Task: estimate the EAM (force field) result for monoclinic PdNi5 (C2/m, #12).
Answer: cell volume V 139.7 Å³ and number of atoms in the cell 12

Task: estimate the DFT-PBEsol result for monoclinic Ta3Si3C5 (Cm, #8).
Answer: cell volume V 231.0 Å³ and number of atoms in the cell 22

Q: What does MACE-MPA-0 (machine-learned potential) give for hexagonal MoSb (P-6m2, #187)?
A: The cell volume V (Z = 1) is 39.03 Å³.

Task: estimate the DFT-r2SCAN result for Ta2RhRu (P4/mmm).
Answer: cell volume V (4 atoms) 63.05 Å³ and volume per atom 15.76 Å³